DFT results

GeClF (space group P2<sub>1</sub>/c) by r²SCAN+rVV10 -> magnetic moment 0.00 Bohr magnetons per atom
W<sub>4</sub>P (space group P-4m2) by r²SCAN -> enthalpy of formation -0.10 eV atom⁻¹
Ta2HfC3 (space group I4/mmm) by MACE-MPA-0 (machine-learned potential) (remark: without LO-TO splitting) -> maximum zone-center phonon frequency (no LO-TO splitting) 640 1/cm
Li<sub>4</sub>Ca<sub>3</sub>(CO<sub>3</sub>)<sub>5</sub> (space group C2) by GW (G₀W₀@r²SCAN) -> calculated bandgap 8.55 eV
Mn<sub>2</sub>Cu<sub>3</sub>Al (space group P6<sub>3</sub>/mmc) by r²SCAN -> atomic volume 13.2 Å3/atom
BaCu<sub>2</sub>O<sub>2</sub> (space group C2/m) by r²SCAN -> conduction-band effective mass 0.24 mₑ
NaNb<sub>3</sub>O<sub>4</sub> (space group P-4m2) by r²SCAN (remark: the magnetic order is undecided) -> maximum on-site magnetic moment 0.94 μB, magnetization 0.00 T, absolute DOS spin polarization at E<sub>F</sub> 0.0 %, ferromagnetic stabilization energy relative to the lowest competing magnetic order -182 meV per magnetic atom
NaThAu<sub>2</sub>Ge<sub>2</sub> (space group P-3m1) by GGA-PBE -> magnetic moment 0.00 Bohr magnetons per atom